Calculated properties

Calculations on luzonite-type Ga3InP4 (#215) with GFN1-xTB (tight binding) yield a unit cell volume of 185.1 Å³ and a number of atoms in the cell of 8. Calculations on AgCuAl2S4 (I-42m) with rev-vdW-DF2 yield a unit cell volume (Z = 2) of 317.0 Å³. With r2SCAN, we obtain for Sr2Ag3InSn4 (P-4m2) a unit cell volume (Z = 1) of 261.5 Å³. With vdW-DF-C09, we obtain for NaLuTe2 (R-3m) a volume of the conventional unit cell (hexagonal axes, Z = 3) of 355.8 Å³ and a volume per atom of 29.65 Å³. Calculations on TiC (P63mc) with r2SCAN yield a unit-cell volume of 133.7 Å³ and a number of formula units Z of 6. Calculations on Ti6As2O (C2/m) with r2SCAN yield a cell volume (18 atoms) of 262.4 Å³. Calculations on B2NP (P3m1) with PBEsol yield a unit-cell volume of 34.76 Å³ and a number of formula units Z of 1. With r2SCAN+rVV10, we obtain for GeB2Se5 (Cmcm) a volume of the conventional unit cell (32 atoms) of 812.5 Å³ and a volume per atom of 25.39 Å³.